[phonons at Γ and the response to a field (r2SCAN+rVV10)] NaAlAs4 [Pnma], temperature: 600, bands: hse06, carriers: electrons, doping: 19: static relative permittivity supplied to AMSET = 14.2, ħω_po = 18 meV
[r2SCAN] 6H-perovskite Ba3EuRu2O9: Drude plasma frequency = 0.25 eV, RMS Fermi velocity = 0.25 ×10⁵ m/s, ρλ = 210 ×10⁻¹⁶ Ω m², minimum plasma frequency = 0.06 eV, maximum plasma frequency = 0.30 eV, product of resistivity and electron mean free path along the most favourable axis = 144 ×10⁻¹⁶ Ω m²
[r2SCAN+rVV10] zinc-blende ZnPo(110) slab: surface ionisation energy = 4.88 eV
[r2SCAN] amorphous Cu50Nb12.5Ni12.5Ti12.5Zr12.5 (remark: a learned potential made the glass): density ρ = 7.86 g/cm3
[r2SCAN] tetragonal SrIrCuSi2 [I-4m2, no. 119]: shear modulus G = 54.2 GPa, elastic modulus (E) = 137 GPa, Poisson ratio (ν) = 0.26, density ρ = 7.52 g/cm3, modulus of hydrostatic compression = 93.7 GPa, universal elastic anisotropy index = 0.93
[r2SCAN+rVV10] rhombohedral Y3Se2 [R-3m, no. 166]: Drude plasma frequency = 2.71 eV, RMS Fermi velocity = 3.97 ×10⁵ m/s, ρλ = 29.8 ×10⁻¹⁶ Ω m², minimum plasma frequency = 2.65 eV, maximum plasma frequency = 2.83 eV, product of resistivity and electron mean free path along the most favourable axis = 29.3 ×10⁻¹⁶ Ω m²
[r2SCAN+rVV10] monoclinic C5H12ClN [P2_1/c, no. 14]: calculated electronic band gap = 3.81 eV
[r2SCAN+rVV10] monoclinic C7H14O6 [C2, no. 5]: elastic stiffness C44 = 4.9 GPa, elastic stiffness C55 = 11.1 GPa, elastic stiffness C66 = 9.1 GPa, elastic stiffness C15 = -0.3 GPa, elastic stiffness C25 = 4.0 GPa, elastic stiffness C35 = -2.0 GPa
[r2SCAN] monoclinic Ca3La(CN2)2F5 [Cm, no. 8]: ion-clamped dielectric constant (r²SCAN) = 3.11
[r2SCAN] rhombohedral AgGa6Al12 [R-3, no. 148]: Ag 4d PDOS per atom integrated over occupied states = 9.7, Ag 4d-band center vs. EF (occupied states) = -6.55 eV, Ga 4s PDOS per atom integrated over occupied states = 1.2, Ga 4s-band center vs. EF (occupied states) = -5.71 eV, Ga 4p PDOS per atom integrated over occupied states = 2.0, Ga 4p-band center vs. EF (occupied states) = -3.97 eV
[r2SCAN+rVV10] triclinic RbPuGe2Br8 [P-1, no. 2]: electron density-of-states effective mass = 11 m_e, effective density of states at the conduction band edge at 300 K = 8.8e+20 cm^-3, E(next same-spin CB) − E(lowest CB) = 0.01 eV, energy offset to the CBM of the other spin channel = 1.47 eV, effective hole mass for density of states calculations = 17 m_e, effective density of states for holes at T = 300 K = 1.7e+21 cm^-3
[r2SCAN+U] trigonal AgNiFeF6 [P-31c, no. 163], at 300 K: size of cubic forces relative to harmonic forces in per cent for classical thermal motion = 22, percent of heat-carrying phonon scattering due to four-phonon processes = 17, percentage contribution of tunneling to thermal conductivity = 18
[r2SCAN+U] BaFe2(P2O7)F2 [Pmmn], (100) surface, ending in half a plane of Fe over 2 O: γ_surf = 0.85 J m-2
[r2SCAN+rVV10 with HSE06 band edges] monoclinic Ag2In2TeSe3 [C2, no. 5], substitutional tin impurity at the indium site, in the growth that favours it most: charge-state +1 formation energy (EF at the VB maximum) = -0.12 eV, charge-state 0 formation energy (EF at the VB maximum) = 0.79 eV, charge-state -1 formation energy (EF at the VB maximum) = 1.91 eV
[r2SCAN+rVV10] triclinic Cr2Sn3O8(P2O7)2(001) slab [P-1, no. 2]: surface semilocal ionization energy = 8.91 eV, E_vac − E_CBM (semilocal DFT) = 6.25 eV
[r2SCAN+rVV10] TiO2(100) [P4_2/mnm]/Sr4P2O(001) [I4/mmm], coincidence cell 3: interfacial work of separation = 0.931 J m-2, d_min (film–substrate) = 2.41 Å, interfacial dipole shift = 2.11 eV
[r2SCAN] hexagonal CaPdGa [P-62m, no. 189]: mean Bader atomic volume of calcium = 13.5 Å3, mean Bader atomic volume of palladium = 26.2 Å3, mean Bader atomic volume of gallium = 20.1 Å3
[r2SCAN] Ba4InIrO8 [Cmmm]: average spin moment ms per Ir site including the moments it induces = 2 μB
[r2SCAN] Ti2RuAl [P4/mmm]: mean Bader effective charge QB of Ti = 1.16 e, mean Bader effective charge QB of Ru = -1.74 e, mean Bader effective charge QB of Al = -0.59 e
[r2SCAN] orthorhombic RbOH [Cmc2_1, no. 36]: largest phonon frequency in the Brillouin zone = 3613 1/cm, frequency of the uppermost LO branch as q → 0 = 3613 1/cm, average phonon frequency = 667 1/cm, θD (from mean phonon frequency) = 1280 K, width of the largest phonon bandgap = 2587 1/cm, energy of zero-point lattice vibrations = 124.1 meV atom⁻¹
[r2SCAN+rVV10] tetragonal CuCd2GaTe4(101) slab [I-42m, no. 121]: γ_surf = 0.49 J m-2
[HSE06] orthorhombic CsK2CdCl5 [Immm, no. 71]: calculated electronic band gap = 5.10 eV
[r2SCAN] orthorhombic ZrRhPd [Cmmm, no. 65]: mean Bader atomic volume of zirconium = 12.7 Å3, mean Bader atomic volume of rhodium = 19.4 Å3, mean Bader atomic volume of palladium = 16.8 Å3
[r2SCAN with HSE06 band edges] hexagonal Al5C3N [P6_3mc, no. 186], substitutional silicon impurity at the nitrogen site (remark: further charges may be stable): charge-state transition level (0/−) referenced to the VBM = 0.28 eV, charge-state transition level (0/−) under the CBM = 1.35 eV